Task: estimate the PET-OMat-S (machine-learned potential) result for hexagonal Zr₃Ti₃Sn₂Ge (space group P6̄2m).
Answer: formation energy -0.6 eV per atom

Q: What does r2SCAN+rVV10 give for PaTl2Po3 (space group C2/m)?
A: The magnetisation is 0.052 T.

Q: What does LAK give for trigonal Fe₃PtNi₂ (space group P3m1)?
A: The density of states within about 0.2 eV of the Fermi level is 0.838 states/eV per atom, the spin polarisation near the Fermi level is -68.17 % and the largest spin moment on one atom is 3.090 μB.

Task: estimate the r2SCAN and r2SCAN+rVV10 result for tetragonal AgCd₂GaTe₄ (space group I4̄2m).
Answer: static dielectric constant 11